r²SCAN run on B7Bi3As2Sb2 in R3m, rhombohedral finished: energy of formation = 0.49 eV/atom
GGA-PBEsol run on AlIrPt2Co2 in P4mm, tetragonal finished: energy of formation = -0.20 eV/atom
r²SCAN run on Pd5CoSe in P4/mmm, tetragonal finished: energy of formation = -0.12 eV/atom
GGA-PBEsol run on MnY2S4 in Fd-3m, cubic finished: energy of formation = -1.64 eV/atom
r²SCAN run on PbHf2KO6 in C2/c, monoclinic (remark: doubtful) finished: energy of formation = -2.74 eV/atom
PET-MAD-S 1.6 (machine-learned potential) run on AlAgMg2S4 in Ama2, orthorhombic finished: energy of formation = -1.28 eV/atom
r2SCAN+rVV10 run on Bi2Ca4O9 in P-3c1, trigonal finished: energy of formation = -2.31 eV/atom
r2SCAN+rVV10 run on TaNi2TeSe in Pnma finished: energy of formation = -0.50 eV/atom
r²SCAN run on Sr2Nb2O7 in C2/m finished: energy of formation = -3.13 eV/atom
r2SCAN+D4 run on Sb2Se2S in R-3m, rhombohedral finished: energy of formation = -0.27 eV/atom
r²SCAN run on Fe4CoAl5 in P4/mmm, no spin finished: energy of formation = -0.17 eV/atom
BEEF-vdW run on Nb2RbCsN4 in F-43m, cubic finished: energy of formation = -0.82 eV/atom